Simulation summary

Ta4CoC2 (P63/mmc) by DFT (r2SCAN) => total magnetic moment per atom 0.00 μ_B/atom
SrPtNi (Imma) by PBEsol+DMFT => largest screened d-shell local moment in the paramagnetic phase 0.172 μB, max. instantaneous d moment 0.969 μB, quasiparticle mass enhancement factor m*/m_b 1.511
PaSbSe4 (C2/m) by r2SCAN+rVV10 => in-plane electron effective mass 2.4 m_0, density of states effective mass for electrons 8.1 m_0, conduction-band effective DOS at 300 K 5.8e+20 cm⁻³, spacing of the two lowest CBs 0.07 eV, effective hole mass 0.56 m_0, in-plane hole effective mass m*_h,∥ 0.43 m_0
C-type Y2O3, arsenic at the oxygen position (AsO) by DD-RSH-CAM (remark: further charges may be stable) => transition level ε(+3/+1) measured from the VBM 3.18 eV, transition level ε(+3/+1) measured down from the CBM 3.88 eV, transition level ε(+1/−1) measured from the VBM 4.48 eV, transition level ε(+1/−1) measured down from the CBM 2.57 eV
TiPdBi (I4/mmm) by DFT (r2SCAN) => number of electrons in occupied 3d states per Ti atom 2.9, Ti 3d-band center vs. E_F (occupied states) -1.77 eV, number of electrons in occupied 4d states per Pd atom 9.3, Pd 4d-band center vs. E_F (occupied states) -3.36 eV, number of electrons in occupied 6s states per Bi atom 1.8, Bi 6s-band center vs. E_F (occupied states) -10.98 eV
Na4Y3UTe8 (R-3m) by r2SCAN+rVV10 => effective mass of holes in the a–b plane 31 m_0
ZrW2O8 (P-3m1) by rVV10 (remark: doubtful: it relaxed to a cell whose proportions differ from the given one's by over 8%) => wavenumber of the lowest-lying optical phonon at the Brillouin zone centre (negative if imaginary) 27.61 cm-1
zinc-blende Ge0.5Si0.5 (F-43m) by DFT (r2SCAN) => shear modulus 63.9 GPa, E-modulus 153 GPa, Poisson ratio 0.20, density ρ 3.92 g/cm^3, incompressibility K 84.4 GPa, elastic anisotropy (universal index) 0.26
Rb2Sc2InTe6 (C2/m) by r2SCAN+rVV10 => first-neighbor distance r(Sc–Te) 2.91 Å, first-neighbor distance r(In–Te) 2.98 Å, first-neighbor distance r(Rb–Te) 3.61 Å
AuGaS2 (Cc), gallium-on-sulfur antisite (GaS), Wyck. 4a, frac. coords. 0.17 0.38 0.18 by r2SCAN with HSE06 band edges (remark: further charges may be stable) => unpaired electron number in the q = +1 state 0.00, unpaired electron number in the q = 0 state 1, unpaired electron number in the q = -1 state 0.00, unpaired electron number in the q = -2 state 1, unpaired electron number in the q = -3 state 0.00
ZrNiZn4 (Pmma) by DFT (r2SCAN) => hyperbolic spectral bandwidth Δ(ħω) 0.00 eV, mean interband ε″ (800–2500 nm) 34
Na2UTe2O10 (C2/m), electrons in the conduction band by r2SCAN + spin-orbit coupling (remark: The electrons are so heavy that they may hop rather than move in bands, which the calculation assumes) => thermopower at 600 K for a doping level of 1e+18 cm⁻³ -784 μV K⁻¹, thermopower at 600 K for a doping level of 1e+19 cm⁻³ -586 μV K⁻¹, thermopower at 600 K for a doping level of 1e+20 cm⁻³ -386 μV K⁻¹, thermopower at 600 K for a doping level of 1e+21 cm⁻³ -181 μV K⁻¹
Ga8Te7Se5 (Pm), (100) surface by r2SCAN+rVV10 => surface energy γ 0.54 J/m²
HfTiAl (P63/mmc), (10-12) surface by DFT (PBEsol) => vacuum work function 4.00 eV
bixbyite In2O3 (Ia-3), indium vacancy (VIn), 24d site (0.28, 0, 0.25), growth conditions most favorable to the defect by r2SCAN with HSE06 band edges (remark: further charges may be stable) => formation energy with the Fermi level at midgap 5.68 eV
Sc3MoRu4 (P4/mmm) by DFT (r2SCAN) => unscreened Drude ħω_p 4.60 eV, lowest principal unscreened plasma frequency 2.57 eV, lowest plasmon energy 10.94 eV, localized surface plasmon resonance quality factor −ε_1/ε_2 at 633 nm 0.06, α_s (opaque sample) 40 %, T_lum (film thickness 10 nm) 20 %